Simulation summary

Formula & Space group & Case & Method & Volume [Å³/atom] \\
\hline
SnGe3 & P-4m2 & +1% biaxial strain in the (001) plane & GFN1-xTB (tight binding) & 26.3 \\